Computed values

trigonal Ni9GaGe2 [P-3m1]
functional: PET-OMat-S (machine-learned potential)
bulk modulus: 186 GPa